| formula | symmetry | method | total magnetization [μB per formula unit] |
|---|---|---|---|
| Ti9Ga4B12 | P-6m2 | r2SCAN meta-GGA | 0.00 |
| Mn2NbGe | I4/mmm, tetragonal | r2SCAN meta-GGA | 0.00 |